First-principles data

1. Sr4Sn5Si2 (P2/m): DFT (r2SCAN) convex hull distance ΔE_hull 70 meV/atom, E_coh per atom 3.51 eV/atom, electronic DOS g(E_F) 0.43 per eV per atom, unrenormalised electronic heat capacity coefficient 11.2 mJ/(mol K²), theoretical density 5.03 g/cm^3, formation energy per atom including spin-orbit coupling -0.530 eV/atom
2. Ni2AlO4 (Imma): r2SCAN+U convex hull distance ΔE_hull 55 meV/atom, electronic DOS g(E_F) 0.17 per eV per atom, unrenormalised electronic heat capacity coefficient 2.80 mJ/(mol K²), theoretical density 5.19 g/cm^3
3. ordered Hf0.5Ti0.5Pt (Amm2): DFT (r2SCAN) convex hull distance ΔE_hull 34 meV/atom, E_coh per atom 6.68 eV/atom, electronic DOS g(E_F) 0.41 per eV per atom, unrenormalised electronic heat capacity coefficient 1.96 mJ/(mol K²), theoretical density 14.61 g/cm^3, formation energy per atom including spin-orbit coupling -1.074 eV/atom
4. CuAuTe2 (C2/m): r2SCAN+rVV10 convex hull distance ΔE_hull 51 meV/atom, E_coh per atom 3.26 eV/atom, electronic DOS g(E_F) 0.28 per eV per atom, unrenormalised electronic heat capacity coefficient 2.68 mJ/(mol K²), theoretical density 8.98 g/cm^3, formation energy per atom including spin-orbit coupling -0.012 eV/atom
5. YRh2Pt (R-3m): DFT (r2SCAN) convex hull distance ΔE_hull 0.0 meV/atom, E_coh per atom 5.94 eV/atom, electronic DOS g(E_F) 0.45 per eV per atom, unrenormalised electronic heat capacity coefficient 4.24 mJ/(mol K²), theoretical density 11.65 g/cm^3, formation energy per atom including spin-orbit coupling -0.766 eV/atom
6. MnAu3Zn4 (I4/mmm): DFT (r2SCAN) convex hull distance ΔE_hull 28 meV/atom, E_coh per atom 2.63 eV/atom, electronic DOS g(E_F) 0.22 per eV per atom, unrenormalised electronic heat capacity coefficient 4.08 mJ/(mol K²), theoretical density 12.24 g/cm^3, formation energy per atom including spin-orbit coupling -0.216 eV/atom
7. Zr2Cr4Si3C3 (C2/c): DFT (r2SCAN) convex hull distance ΔE_hull 51 meV/atom, E_coh per atom 5.61 eV/atom, electronic DOS g(E_F) 0.39 per eV per atom, unrenormalised electronic heat capacity coefficient 11.0 mJ/(mol K²), theoretical density 5.94 g/cm^3
8. FePd3Au (C2/c): DFT (r2SCAN) convex hull distance ΔE_hull 31 meV/atom, E_coh per atom 4.20 eV/atom, electronic DOS g(E_F) 0.58 per eV per atom, unrenormalised electronic heat capacity coefficient 6.80 mJ/(mol K²), theoretical density 12.65 g/cm^3, formation energy per atom including spin-orbit coupling -0.127 eV/atom
9. Y3Ir2Pd (Cmmm): DFT (r2SCAN) convex hull distance ΔE_hull 7 meV/atom, E_coh per atom 6.01 eV/atom, electronic DOS g(E_F) 0.38 per eV per atom, unrenormalised electronic heat capacity coefficient 5.34 mJ/(mol K²), theoretical density 10.3 g/cm^3, formation energy per atom including spin-orbit coupling -0.875 eV/atom
10. LiCe4OS6 (P63mc): DFT (r2SCAN) convex hull distance ΔE_hull 0.0 meV/atom, E_coh per atom 5.62 eV/atom, electronic DOS g(E_F) 1.07 per eV per atom, unrenormalised electronic heat capacity coefficient 30.4 mJ/(mol K²), theoretical density 5.13 g/cm^3
11. MnB4 (manganese tetraboride) (Immm): DFT (r2SCAN) convex hull distance ΔE_hull 12 meV/atom, E_coh per atom 5.82 eV/atom, electronic DOS g(E_F) 0.06 per eV per atom, unrenormalised electronic heat capacity coefficient 0.70 mJ/(mol K²), theoretical density 4.48 g/cm^3; vs experiment: MnB4 (monoclinic): density = 4.45 g/cm³ (theoretical density from lattice)
12. Sc3ZnN (Pm-3m): DFT (r2SCAN) convex hull distance ΔE_hull 11 meV/atom, E_coh per atom 4.77 eV/atom, electronic DOS g(E_F) 0.23 per eV per atom, unrenormalised electronic heat capacity coefficient 2.75 mJ/(mol K²), theoretical density 4.21 g/cm^3
13. Cu2VTe3 (C2/m): DFT (r2SCAN) convex hull distance ΔE_hull 35 meV/atom, E_coh per atom 3.52 eV/atom, electronic DOS g(E_F) 0.29 per eV per atom, unrenormalised electronic heat capacity coefficient 4.14 mJ/(mol K²), theoretical density 6.70 g/cm^3, formation energy per atom including spin-orbit coupling -0.301 eV/atom
14. Ca2Co2GeC (Immm): DFT (r2SCAN) convex hull distance ΔE_hull 66 meV/atom, E_coh per atom 4.49 eV/atom, electronic DOS g(E_F) 0.18 per eV per atom, unrenormalised electronic heat capacity coefficient 2.58 mJ/(mol K²), theoretical density 4.46 g/cm^3
15. Ti3MnAl2 (Cmmm): DFT (r2SCAN) convex hull distance ΔE_hull 96 meV/atom, E_coh per atom 4.38 eV/atom, electronic DOS g(E_F) 0.47 per eV per atom, unrenormalised electronic heat capacity coefficient 6.60 mJ/(mol K²), theoretical density 4.66 g/cm^3
16. Ag2SbTe2 (Pm): r2SCAN+rVV10 convex hull distance ΔE_hull 132 meV/atom, E_coh per atom 2.79 eV/atom, electronic DOS g(E_F) 0.25 per eV per atom, unrenormalised electronic heat capacity coefficient 2.90 mJ/(mol K²), theoretical density 6.91 g/cm^3, formation energy per atom including spin-orbit coupling 0.045 eV/atom
17. ZrBi (P4/nmm): r2SCAN+rVV10 convex hull distance ΔE_hull 54 meV/atom, E_coh per atom 4.72 eV/atom, electronic DOS g(E_F) 0.55 per eV per atom, unrenormalised electronic heat capacity coefficient 2.58 mJ/(mol K²), theoretical density 9.82 g/cm^3, formation energy per atom including spin-orbit coupling -0.434 eV/atom
18. Zr8FeIr3 (C222): DFT (r2SCAN) convex hull distance ΔE_hull 52 meV/atom, E_coh per atom 6.51 eV/atom, electronic DOS g(E_F) 0.79 per eV per atom, unrenormalised electronic heat capacity coefficient 22.4 mJ/(mol K²), theoretical density 9.38 g/cm^3, formation energy per atom including spin-orbit coupling -0.548 eV/atom
19. Co5Ni4Pt4 (I4/m): DFT (r2SCAN) convex hull distance ΔE_hull 36 meV/atom, E_coh per atom 5.08 eV/atom, electronic DOS g(E_F) 0.88 per eV per atom, unrenormalised electronic heat capacity coefficient 26.9 mJ/(mol K²), theoretical density 13.61 g/cm^3, formation energy per atom including spin-orbit coupling -0.080 eV/atom
20. BaLaAu10 (Pmmm): DFT (r2SCAN) convex hull distance ΔE_hull 37 meV/atom, E_coh per atom 3.83 eV/atom, electronic DOS g(E_F) 0.46 per eV per atom, unrenormalised electronic heat capacity coefficient 13.2 mJ/(mol K²), theoretical density 14.35 g/cm^3, formation energy per atom including spin-orbit coupling -0.498 eV/atom
21. SrCaMg2Au4 (R-3m): DFT (r2SCAN) convex hull distance ΔE_hull 29 meV/atom, E_coh per atom 3.32 eV/atom, electronic DOS g(E_F) 0.42 per eV per atom, unrenormalised electronic heat capacity coefficient 7.92 mJ/(mol K²), theoretical density 8.51 g/cm^3, formation energy per atom including spin-orbit coupling -0.704 eV/atom
22. CuPdF5 (C2/c): r2SCAN+rVV10 convex hull distance ΔE_hull 101 meV/atom, E_coh per atom 3.41 eV/atom, electronic DOS g(E_F) 0.16 per eV per atom, unrenormalised electronic heat capacity coefficient 2.73 mJ/(mol K²), theoretical density 5.09 g/cm^3
23. Rb2U2SnSe6 (C2/m): r2SCAN+rVV10 convex hull distance ΔE_hull 1 meV/atom, E_coh per atom 4.40 eV/atom, electronic DOS g(E_F) 0.21 per eV per atom, unrenormalised electronic heat capacity coefficient 5.4 mJ/(mol K²), theoretical density 5.56 g/cm^3, formation energy per atom including spin-orbit coupling -1.380 eV/atom
24. YThAl6 (P-6m2): DFT (r2SCAN) convex hull distance ΔE_hull 0.0 meV/atom, E_coh per atom 4.40 eV/atom, electronic DOS g(E_F) 0.17 per eV per atom, unrenormalised electronic heat capacity coefficient 3.28 mJ/(mol K²), theoretical density 4.88 g/cm^3, formation energy per atom including spin-orbit coupling -0.453 eV/atom
25. Y2PdZn7 (P-4m2): DFT (r2SCAN) convex hull distance ΔE_hull 46 meV/atom, E_coh per atom 2.69 eV/atom, electronic DOS g(E_F) 0.51 per eV per atom, unrenormalised electronic heat capacity coefficient 12.0 mJ/(mol K²), theoretical density 6.96 g/cm^3
26. Cr12P7 (P-6): DFT (r2SCAN) convex hull distance ΔE_hull 32 meV/atom, E_coh per atom 3.86 eV/atom, electronic DOS g(E_F) 0.39 per eV per atom, unrenormalised electronic heat capacity coefficient 17.3 mJ/(mol K²), theoretical density 5.75 g/cm^3
27. NiRu3Ga4 (Pmmm): DFT (r2SCAN) convex hull distance ΔE_hull 3 meV/atom, E_coh per atom 4.75 eV/atom, electronic DOS g(E_F) 0.34 per eV per atom, unrenormalised electronic heat capacity coefficient 6.48 mJ/(mol K²), theoretical density 10.12 g/cm^3
28. EuMn4Al8 (I4/mmm): DFT (r2SCAN) convex hull distance ΔE_hull 12 meV/atom, E_coh per atom 3.69 eV/atom, electronic DOS g(E_F) 0.50 per eV per atom, unrenormalised electronic heat capacity coefficient 15.3 mJ/(mol K²), theoretical density 4.70 g/cm^3
29. VRh2Zn (Fm-3m): DFT (r2SCAN) convex hull distance ΔE_hull 20 meV/atom, E_coh per atom 4.74 eV/atom, electronic DOS g(E_F) 0.59 per eV per atom, unrenormalised electronic heat capacity coefficient 5.56 mJ/(mol K²), theoretical density 9.96 g/cm^3
30. Hf2Co7 (Fmmm): DFT (r2SCAN) convex hull distance ΔE_hull 23 meV/atom, E_coh per atom 5.29 eV/atom, electronic DOS g(E_F) 0.92 per eV per atom, unrenormalised electronic heat capacity coefficient 19.62 mJ/(mol K²), theoretical density 11.05 g/cm^3, formation energy per atom including spin-orbit coupling -0.203 eV/atom
31. RuPdZnAl (F-43m): DFT (r2SCAN) convex hull distance ΔE_hull 75 meV/atom, E_coh per atom 4.45 eV/atom, electronic DOS g(E_F) 0.32 per eV per atom, unrenormalised electronic heat capacity coefficient 2.96 mJ/(mol K²), theoretical density 9.21 g/cm^3
32. La6Ge2SiSe3 (C2/m): r2SCAN+rVV10 convex hull distance ΔE_hull 35 meV/atom, E_coh per atom 5.50 eV/atom, electronic DOS g(E_F) 0.16 per eV per atom, unrenormalised electronic heat capacity coefficient 4.4 mJ/(mol K²), theoretical density 5.79 g/cm^3